DFT results

CaAcMo2O8 (I-4, No. 82) by r2SCAN+U => Nv at 300 K 5.2e+20 cm^-3, separation of the two highest valence bands in the VBM spin channel 2.57 eV, energy distance to the opposite-spin VBM 2.65 eV
Cs2TlCrF6 (Fm-3m, No. 225) by PBEsol => mean atomic volume 18.9 Å^3/atom
Pt(111) on top of YH2(111) by r2SCAN+rVV10 => interfacial work of separation 3.68 J/m^2, smallest cross-interface atomic separation 2.66 Å, contact potential across the interface 2.96 eV
MnCr2TaO8 (Cmmm, No. 65) by r2SCAN+U => bulk/shear modulus ratio 2.00, longitudinal speed of sound 7.72 km s⁻¹, shear sound velocity 4.23 km s⁻¹, average sound velocity 4.71 km s⁻¹, Debye temp. 648 K, minimum lattice thermal conductivity 1.9 W/m-K
Mg2AlO2(BO3) (Pbam), at 300 K by r2SCAN => phonon frequency below which 50% of the heat is carried 145 cm⁻¹, phonon frequency below which 90% of the heat is carried 314 cm⁻¹
MnRhCoGa (F-43m, No. 216) by LDA => mean atomic volume 12.0 Å^3/atom
Cu2MgV2O8 (C2/m, No. 12) by HSE06 => size of the largest magnetic moment inside any copper atomic sphere 0.76 μB, size of the largest magnetic moment inside any oxygen atomic sphere 0.10 μB
V2O3F (Cmcm) by r2SCAN+U and HSE06 => frequency ω of the strongest infrared-active mode 728 cm⁻¹, integrated IR intensity (strongest peak) 1600 km/mol, summed IR intensity ΣI_IR 6236 km/mol, max. polar LO freq. 917 cm⁻¹
CaAl2C2 (P-3m1), electrons by HSE06 + spin-orbit coupling => 300 K Seebeck coefficient when doped to 1e+18 carriers per cubic centimeter -521 μV K⁻¹, 300 K Seebeck coefficient when doped to 1e+19 carriers per cubic centimeter -324 μV K⁻¹, 300 K Seebeck coefficient when doped to 1e+20 carriers per cubic centimeter -143 μV K⁻¹, 300 K Seebeck coefficient when doped to 1e+21 carriers per cubic centimeter -34 μV K⁻¹
BiSbTe3 (P21/m), sheet, 2 layers by LDA => energy of cleavage 0.29 J/m^2
CuMn2F9 (C2/m) by r2SCAN+U => nearest-neighbour Mn–F distance 1.79 Å, nearest-neighbour Cu–F distance 1.86 Å
Hf3CSe3 (P21/m) by HSE06 => calculated VBM–CBM gap 0.00 eV